In the lab, BiRbF4 (Fm-3m) shows a density of 6.3 g/cm³. DFT-HSE06 predicts that BiRbF4 [P-3m1, No. 164] has a calculated direct gap E_g^dir of 6.16 eV, a density ρ of 5.50 g/cm³ and an energy relative to competing phases of 20 meV per atom.

derived from perturbation theory for the dielectric response (r2SCAN) predicts that palladium diarsenide [C2/c, No. 15] has a highest principal index of refraction of 5.16 and a mean Born effective charge Z* of palladium of -1.67 e.

r2SCAN+rVV10 gives Bi2SnAgK4 [Pma2, No. 28] a ΔE_f of -0.37 eV/atom.

DFT-r2SCAN predicts that Sn2BO3Cl [P321, No. 150] has an average volume per atom of 18.2 A^3/atom.